DFT results

intermetallic AgCrRh2 [P4/mmm] | DFT-PBEsol | unit cell volume: 54.97 Å³ | number of atoms in the cell: 4
BeCd4S5 [I-4] | DFT-r2SCAN | unit cell volume (20 atoms): 452.9 Å³
YRu2As2 [I4/mmm] | DFT-PBEsol | unit cell volume: 171.2 Å³ | number of atoms in the cell: 10
intermetallic W5AuBi [I4/mmm] | DFT-r2SCAN | unit cell volume (28 atoms): 520.5 Å³
Cr4AgHgSe8 [F-43m] | DFT-PBEsol | unit cell volume: 1191 Å³ | number of atoms in the cell: 56
Sc2C [I41/amd] | DFT-r2SCAN | unit cell volume: 208.8 Å³ | number of atoms in the cell: 12
intermetallic CuAgIn12Bi2 [I4/mmm] | DFT-r2SCAN | unit cell volume (Z = 2): 814.4 Å³ | volume per atom: 25.45 Å³
lutetium ruthenium boride (LuRu3B) [Pm-3m] | rev-vdW-DF2 | unit cell volume: 71.55 Å³ | number of formula units Z: 1
intermetallic HfZr4Zn [P4/mmm] | DFT (LDA) | unit cell volume: 119.9 Å³ | number of formula units Z: 1 | volume per atom: 19.99 Å³
Ba3ScSn2O9 [P-3m1] | DFT-r2SCAN | unit cell volume: 214.7 Å³ | number of atoms in the cell: 15 | volume per atom: 14.31 Å³
Au3SnBiSb [Cmcm] | optB88-vdW | unit cell volume: 605.1 Å³ | number of formula units Z: 4 | volume per atom: 25.21 Å³
chalcopyrite ZnGeAs2 [I-42d] | DFT-PBEsol | unit cell volume (16 atoms): 358.4 Å³ | volume per atom: 22.40 Å³
Cu2SiO3(SeO3) [P-1] | HSE06+D3 | unit cell volume: 518.8 Å³ | number of formula units Z: 4
BaBeAsH [P3m1] | DFT-r2SCAN | unit cell volume: 74.08 Å³ | number of atoms in the cell: 4
ZrSi2C3 [Imm2] | vdW-DF | unit cell volume: 152.6 Å³ | number of formula units Z: 2
GeSnS2Se2 [Pm] | BEEF-vdW | unit cell volume: 154.2 Å³ | number of formula units Z: 1
δ-YH2 [Fm-3m] | DFT-r2SCAN | unit cell volume (12 atoms): 140.8 Å³ | volume per atom: 11.73 Å³
tantalum tungsten indium carbide (TaWInC) [P-6m2] | PET-MAD-S 1.6 (machine-learned potential) | unit cell volume (8 atoms): 121.0 Å³
ZrZn2Sb [I-4m2] | DFT-r2SCAN | unit cell volume: 148.7 Å³ | number of formula units Z: 2
lithium vanadium oxide (LiVO3) [P2_1/c] | DFT-r2SCAN | unit cell volume: 466.4 Å³ | number of formula units Z: 8
iron cobalt gallium silicide (Fe2Co4GaSi) [P4/mmm] | DFT-r2SCAN | unit cell volume: 89.84 Å³ | number of formula units Z: 1
Nb2CoIr5 [I4/mmm] | DFT-PBEsol | unit cell volume: 227.3 Å³ | number of atoms in the cell: 16
W23Si44Bi8As2 [P4/mmm] | DFT-r2SCAN | unit cell volume (Z = 1): 1207 Å³ | volume per atom: 15.68 Å³
Pr21Fe8C12Bi7 [Fm-3m] | DFT-r2SCAN | unit cell volume (192 atoms): 4422 Å³